First-principles data

1. RuZr<sub>2</sub>Si<sub>2</sub> (space group Immm, No. 71): DFT (PBEsol) enthalpy of formation -0.97 eV/atom
2. ScSrNaF<sub>6</sub> (space group P312, No. 149): HSE06+BSE E<sub>b</sub> (lowest direct exciton) 3.478 eV, spectral position of the lowest-energy bright exciton 6.236 eV, index of refraction at 589 nm (excitons included) 1.515
3. IrWB<sub>4</sub> (space group P-6m2, No. 187): DFT-LDA TD-DFT reflectivity R at λ = 58.4 nm 38.4 %, TD-DFT reflectivity R at λ = 30.4 nm 0.96 %, absorption length at 58.4 nm (TDDFT) 6.0 nm, absorption length at 30.4 nm (TDDFT) 20.6 nm
4. Fe<sub>4</sub>LaCaGe<sub>4</sub> (space group P4/mmm, No. 123): hybrid DFT (HSE06) (remark: doubtful: the cell isn't fully relaxed) theoretical bandgap energy 0.00 eV
5. Ga<sub>2</sub>CuAuTe<sub>4</sub> (space group I-42m, No. 121): DFT (PBEsol) lowest ω<sub>opt</sub>(Γ) (< 0 if imaginary) 36.17 cm-1
6. AlCoTeO<sub>6</sub> (space group C2/c, No. 15): r2SCAN+U electric field gradient (EFG) V<sub>zz</sub> at cobalt nuclei 20.8 ×10²¹ V/m², (V<sub>xx</sub> − V<sub>yy</sub>)/V<sub>zz</sub> at the Co site 0.07, magnitude of C<sub>Q</sub>(Co) 212 MHz, frequency of the uppermost Co NQR line 45.3 MHz, electric field gradient (EFG) V<sub>zz</sub> at aluminum nuclei 0.68 ×10²¹ V/m², (V<sub>xx</sub> − V<sub>yy</sub>)/V<sub>zz</sub> at the Al site 0.60
7. K<sub>3</sub>YAs<sub>2</sub>O<sub>8</sub> (space group P-3m1, No. 164): DFT (r2SCAN) E above hull 10 meV atom⁻¹, cohesive energy per atom 4.73 eV/atom, density 3.61 g cm⁻³
8. IrY<sub>4</sub>Te<sub>2</sub>Se (space group P2/m, No. 10): r2SCAN+rVV10 electric field gradient (EFG) V<sub>zz</sub> at selenium nuclei -2.99 ×10²¹ V/m², (V<sub>xx</sub> − V<sub>yy</sub>)/V<sub>zz</sub> at the Se site 0.01
9. Cu2VO5 (space group Pnnm): r2SCAN shifted to the HSE06 gap index of refraction along a at a wavelength of 589 nm 3.59, refractive index for 589 nm light polarised parallel to the b-axis 2.69, n<sub>c</sub>(589 nm) 3.77
10. Fe(110)/CuInSe<sub>2</sub>(110) junction: r2SCAN+rVV10 (remark: this method failed a lab check: work of separation) work of interfacial separation 1.98 J/m²
11. La2AuSn8 (space group P4/mmm): DFT (r2SCAN) mean atoms-in-molecules (AIM) charge on La 1.34 e, mean atoms-in-molecules (AIM) charge on Au -0.84 e, mean atoms-in-molecules (AIM) charge on Sn -0.23 e
12. Mg3NBi (space group Pm-3m), at 15 GPa: DFT (r2SCAN) lowest ω<sub>opt</sub>(Γ) (< 0 if imaginary) 179.9 cm-1, average lattice thermal conductivity at 300 K 12.77 W m-1 K-1, orientation-averaged phonon thermal conductivity at 300 K for isotopically pure material 13.26 W m-1 K-1
13. Sr3Ge2P4 (space group P21/c): r2SCAN+rVV10 average on-site force constant of Sr 77 N/m, average on-site force constant of Ge 184 N/m, average on-site force constant of P 120 N/m
14. frankdicksonite (BaF<sub>2</sub>), vacant F site: r2SCAN with HSE06 band edges ZPL position for hole capture by a center of charge 0 6.89 eV, mean phonon energy ħω for hole capture at q = 0 28 meV, emission peak energy for radiative hole capture in charge state 0 5.56 eV
15. BaSrSi (space group P4/nmm): hybrid DFT (HSE06) theoretical minimum direct band gap 0.28 eV, theoretical electronic band gap E<sub>g</sub> with SOC included 0.27 eV, theoretical spin-orbit-corrected direct band-gap energy 0.27 eV
16. CsKSeO3 (space group P-3m1): DFT (r2SCAN) E above hull 0.0 meV atom⁻¹, cohesive energy per atom 3.71 eV/atom, density 3.92 g cm⁻³
17. ordered Hf<sub>0.25</sub>Ti<sub>0.75</sub>O<sub>2</sub> (space group P-1, No. 2), neutral vacant Ti site, site 2i at 0.23 0.79 0.52, Ti-rich: DFT (r2SCAN) Δμ<sub>tot</sub> 0.0 μB
18. L12 CrPt3 (space group Pm-3m), at 300 K: DFT (r2SCAN) cubic anharmonic force as a percentage of the harmonic force at classical thermal displacements 16, Γ<sub>4ph</sub> as a percentage of Γ<sub>total</sub> for heat-carrying phonons 6, Wigner coherence term as a percentage of total κ<sub>L</sub> 2
19. InScLa (space group P4/nmm, No. 129): DFT (PBEsol) lowest ω<sub>opt</sub>(Γ) (< 0 if imaginary) 62.49 cm-1
20. BaO (space group F-43m, No. 216): DD-r2SCANH theoretical bandgap energy 4.54 eV; vs observed: BaO (Fm-3m): band gap 4.2 eV (single crystal)
21. garnet Al<sub>5</sub>Y<sub>3</sub>O<sub>12</sub>, migration of the C<sub>O</sub>–Va<sub>O</sub> pair, q = 0: DFT (r2SCAN) three-dimensional migration energy 2.87 eV
22. TaAgCs<sub>2</sub>Se<sub>4</sub> (space group Fddd, No. 70): r2SCAN+rVV10 Cs 5p PDOS per atom integrated over occupied states 6.0, occupied Cs 5p band center relative to the valence band maximum -7.96 eV, Ag 4d PDOS per atom integrated over occupied states 9.8, occupied Ag 4d band center relative to the valence band maximum -3.51 eV, Ta 5d PDOS per atom integrated over occupied states 3.8, Se 4p PDOS per atom integrated over occupied states 4.7
23. CuK<sub>3</sub>Cl<sub>5</sub> (space group I422, No. 97): r2SCAN+U+rVV10 E above hull 26 meV atom⁻¹, density 2.46 g cm⁻³
24. In<sub>2</sub>Cu<sub>2</sub>O<sub>5</sub> (space group Pna2<sub>1</sub>, No. 33): DFT (r2SCAN) bulk modulus B 145 GPa
25. Ga<sub>2</sub>Mn<sub>2</sub>Y<sub>2</sub>Si (space group C2/m, No. 12): PET-OMat-S (machine-learned potential) (remark: without LO-TO splitting) top zone-centre optical mode 455 cm-1
26. ThGe(100)/K<sub>2</sub>SnCl<sub>6</sub>(100) junction: r2SCAN+rVV10 (remark: this method failed a lab check: work of separation) work of interfacial separation 0.27 J/m²
27. amorphous Si44B37P19 oxide: r2SCAN+rVV10 (remark: a learned potential made the glass) high-frequency relative permittivity (ε<sub>∞</sub>) 2.15, zero-frequency dielectric constant 3.80
28. 4H-SiC, Au interstitial migration, q = +1: hybrid DFT (HSE06) (remark: r2SCAN's value in the smaller cell, where this and the later corrections are taken, differs from the larger cell's by 0.27 eV; this method missed its lab check) migration barrier in the (0 0 1) plane 0.86 eV
29. Rh<sub>5</sub>Sc<sub>2</sub>B<sub>2</sub>P (space group P4/mbm, No. 127): DFT (r2SCAN) free-carrier plasma frequency 3.68 eV, Fermi-surface rms average of v<sub>F</sub> 5.34 ×10⁵ m/s, product of resistivity and mean free path 20.6 ×10⁻¹⁶ Ω m², minimum plasma frequency 2.07 eV, ω<sub>p</sub>,max 5.67 eV, resistivity–mean free path product along the best axis 8.85 ×10⁻¹⁶ Ω m²
30. Zn<sub>8</sub>Ir (space group I4/mmm, No. 139): DFT (r2SCAN) average QTAIM atomic volume of Ir 19.9 Å^3, average QTAIM atomic volume of Zn 13.1 Å^3
31. Ga<sub>6</sub>Sr (space group P4/mmm, No. 123): DFT (r2SCAN) density of states at the Fermi level 0.30 per eV per atom
32. Cs<sub>2</sub>BiWO<sub>8</sub>P (space group Ibca, No. 73): hybrid DFT (HSE06) theoretical minimum direct band gap 5.48 eV, theoretical electronic band gap E<sub>g</sub> with SOC included 4.66 eV, theoretical spin-orbit-corrected direct band-gap energy 4.73 eV